PdInSn (space group P42/mmc) | optB86b-vdW | unit cell volume: 134.2 Å³ | number of atoms in the cell: 6
CaTe2 (space group Pa-3) | r2SCAN+rVV10 | unit cell volume (Z = 4): 425.6 Å³
LaOBr (space group P4/nmm) | optB88-vdW | unit cell volume: 130.3 Å³ | number of formula units Z: 2
rock-salt LaTe | r2SCAN | cell volume: 273.9 Å³ | number of formula units Z: 4
β-Ag2Te (space group P21/c) | r2SCAN+rVV10 | volume of the unit cell (12 atoms): 282.6 Å³
Sn3Pt2Sc3 (space group P6_3/mcm) | r2SCAN | unit-cell volume (16 atoms): 325.0 Å³ | volume per atom: 20.31 Å³
GaPt2Mg (space group P4/mmm) | LDA | volume of the unit cell (Z = 1): 57.50 Å³
Pd2Cu2Ag3 (space group Cm) | PET-OMat-S (machine-learned potential) | volume of the unit cell: 215.3 Å³ | number of formula units Z: 2
WIr2Si2 (space group P-3m1) | PBEsol | volume of the unit cell: 73.37 Å³ | number of atoms in the cell: 5
Gd2LiRbS4 (space group Cmcm) | r2SCAN+rVV10 | volume of the unit cell (32 atoms): 774.1 Å³
Ce2NCl3 (space group Ibam) | r2SCAN | cell volume (24 atoms): 575.3 Å³ | volume per atom: 23.97 Å³
SnLiSc (space group F-43m) | PET-MAD-S 1.6 (machine-learned potential) | unit cell volume: 251.2 Å³ | number of atoms in the cell: 12
ZrSeTe (space group P3m1) | PBE+D3(BJ) | volume of the conventional unit cell: 79.38 Å³ | number of atoms in the cell: 3
KSn (space group I41/acd) | r2SCAN | unit cell volume: 2454 Å³ | number of formula units Z: 32 | volume per atom: 38.34 Å³
CdSr2Si (space group Amm2) | LDA | unit cell volume (Z = 2): 236.4 Å³ | volume per atom: 29.55 Å³
ZnZrSc (space group Cmcm) | r2SCAN | unit cell volume: 245.0 Å³ | number of atoms in the cell: 12
AlB2-type YB2 | PBE | unit-cell volume (Z = 1): 36.43 Å³
InNbHf2 (space group Cmmm) | HSEsol | cell volume (Z = 2): 163.8 Å³
rock-salt TaC (space group Fm-3m) | PET-OMATPES (a learned potential that was trained on r2SCAN), at its own relaxed structure and not DFT's | unit cell volume (Z = 4): 89.12 Å³
PdNiSc2P2 (space group Pmn2_1) | r2SCAN | cell volume (12 atoms): 178.2 Å³
Ni2Ag2AsP (space group P4mm) | PBEsol | unit cell volume: 87.07 Å³ | number of formula units Z: 1 | volume per atom: 14.51 Å³
Pb2SBr2 (space group Cmcm) | r2SCAN+rVV10 | cell volume (Z = 4): 618.2 Å³
MnPtNi4 (space group Cmmm) | r2SCAN | cell volume: 142.9 Å³ | number of atoms in the cell: 12
B4N3P (space group Amm2) | r2SCAN | unit cell volume: 117.6 Å³ | number of atoms in the cell: 16
InPd7 (space group I4/mmm) | r2SCAN+SOC | unit cell volume (Z = 2): 246.7 Å³
CsKFe2O4 (space group C2221) | r2SCAN | cell volume V: 559.0 Å³ | number of atoms in the cell: 32 | volume per atom: 17.47 Å³
Ni3Os2Ir4 (space group P4/mmm) | r2SCAN | cell volume V: 234.5 Å³ | number of atoms in the cell: 18
RhSi (space group P2_1/c) | PBEsol | conventional cell volume (8 atoms): 103.8 Å³
CoMgO2 (space group Pmn2_1) | PET-OMat-S (machine-learned potential) | conventional cell volume: 98.09 Å³ | number of formula units Z: 2
Sn3Pb3Ca2 (space group P-4m2) | PBE | unit cell volume: 231.9 Å³ | number of formula units Z: 1
Ba2Al4Si3Sn (space group P-4m2) | PBEsol+D3 | volume of the unit cell: 223.4 Å³ | number of formula units Z: 1
MnTe2 (space group Fd-3m) | PBE | volume of the unit cell: 1300 Å³ | number of atoms in the cell: 48 | volume per atom: 27.09 Å³